Computed values

## monoclinic nickel monoaluminide (space group C2/m)
DFT (r2SCAN) results
volume of the unit cell: 146.2 Å³
number of atoms in the cell: 12

## tetragonal Zr2Ni2Li (space group P4/mbm)
DFT (PBEsol) results
volume of the unit cell (Z = 2): 162.5 Å³

## cubic Fe3Sn (space group Pm-3m)
revTPSS results
volume of the unit cell: 53.29 Å³
number of atoms in the cell: 4

## tetragonal Ba2ScNbO6 (space group P4/mmm)
DFT-LDA results
volume of the unit cell: 134.0 Å³
number of formula units Z: 1

## orthorhombic V3CAs (space group Cmcm)
DFT (r2SCAN) results
volume of the unit cell (Z = 4): 239.6 Å³

## tetragonal Y3PdAg2 (space group P4/mmm)
DFT (r2SCAN) results
volume of the unit cell: 137.9 Å³
number of formula units Z: 1
volume per atom: 22.99 Å³

## rhombohedral ScAl2Ga2N5 (space group R3m)
DFT (r2SCAN) results
volume of the unit cell (hexagonal axes, 30 atoms): 347.3 Å³
volume per atom: 11.58 Å³

## orthorhombic ScPt2Ni (space group Cmmm)
DFT (PBEsol) results
volume of the unit cell (Z = 2): 115.6 Å³
volume per atom: 14.45 Å³

## monoclinic Pt3AgRu4 (space group P2/m)
PET-OMat-S (machine-learned potential) results
volume of the unit cell (8 atoms): 119.1 Å³

## monoclinic Y3Sc2AlIn2N8 (space group P2/m)
DFT (PBEsol) results
volume of the unit cell (16 atoms): 198.7 Å³

## tetragonal Sc10RuRhPd6CuHg (space group P4/nmm)
DFT (r2SCAN) results
volume of the unit cell (Z = 2): 714.4 Å³
volume per atom: 17.86 Å³

## orthorhombic Ca4AsNTe (space group Cmcm)
r2SCAN+rVV10 results
volume of the unit cell (Z = 4): 681.5 Å³
volume per atom: 24.34 Å³

## rhombohedral SnCd4S2Te3 (space group R3m)
hybrid DFT (HSE06) results
volume of the unit cell (hexagonal axes, Z = 3): 976.6 Å³

## orthorhombic La2CuNiRu2Ge4 (space group C222)
BEEF-vdW results
volume of the unit cell (20 atoms): 375.2 Å³

## NbWTiC3 (space group Amm2)
DFT (PBEsol) results
volume of the unit cell: 128.6 Å³
number of formula units Z: 2

## Ag2Al (space group C2/c)
PET-MAD-S 1.6 (machine-learned potential) results
volume of the unit cell (12 atoms): 196.4 Å³
volume per atom: 16.37 Å³

## cubic PbSrBiSbO6 (space group F-43m)
DFT (r2SCAN) results
volume of the unit cell (40 atoms): 610.6 Å³

## orthorhombic Fe3CoPt3Ni5 (space group Pmm2)
EAM (force field) results
volume of the unit cell (Z = 1): 140.5 Å³

## epsilon-FeO(OH) (space group Pmn21)
hybrid DFT (HSE06) results
volume of the unit cell (8 atoms): 66.40 Å³

## monoclinic MnSbSe2I (space group C2/m)
r2SCAN+rVV10 results
volume of the unit cell (20 atoms): 540.2 Å³

## Cu2TiTe3 (space group P21/m)
rev-vdW-DF2 results
volume of the unit cell (Z = 2): 288.1 Å³

## NaRb2TlCl6 (space group R-3)
r2SCAN+SOC results
volume of the unit cell (hexagonal axes): 877.2 Å³
number of atoms in the cell: 30

## wurtzite SnC (space group P63mc)
DFT (PBEsol) results
volume of the unit cell: 63.62 Å³
number of atoms in the cell: 4
volume per atom: 15.90 Å³

## rhombohedral Bi2TeI (space group R-3m)
rev-vdW-DF2 results
volume of the unit cell (hexagonal axes): 909.6 Å³
number of atoms in the cell: 24
volume per atom: 37.90 Å³